tetragonal intermetallic BaMgAl3 (I-4m2) by optB88-vdW => incompressibility 44 GPa